AlRuLa4 (space group C2/c) / DFT (r2SCAN) / energy above the convex hull 68 meV atom⁻¹ / cohesive energy 4.54 eV per atom / Fermi-level density of states 1.11 per eV per atom / γ_bare 15.78 mJ/(mol K²) / ρ 6.24 g/cc
FeZr5 (space group C2/m) / DFT (r2SCAN) / energy above the convex hull 94 meV atom⁻¹ / cohesive energy 5.48 eV per atom / Fermi-level density of states 1.02 per eV per atom / γ_bare 14.34 mJ/(mol K²) / ρ 6.72 g/cc
SnMg2N (space group R-3m) / DFT (r2SCAN) / energy above the convex hull 57 meV atom⁻¹ / cohesive energy 3.44 eV per atom / Fermi-level density of states 0.24 per eV per atom / γ_bare 2.28 mJ/(mol K²) / ρ 4.47 g/cc / DFT+SOC formation energy -0.569 eV per atom
Al2Pt8Pd (space group C2/m) / DFT (r2SCAN) / energy above the convex hull 40 meV atom⁻¹ / cohesive energy 5.66 eV per atom / Fermi-level density of states 0.66 per eV per atom / γ_bare 17.2 mJ/(mol K²) / ρ 17.41 g/cc / DFT+SOC formation energy -0.485 eV per atom